DFT results

| compound | symmetry | method | result |
|---|---|---|---|
| HfCoNiSi3 | R3m | GGA-PBEsol | formation enthalpy -0.6 eV/atom |
| TiNb2Fe4Sn | P4/mmm | r2SCAN meta-GGA | shear modulus μ 74 GPa; Young's modulus 191 GPa |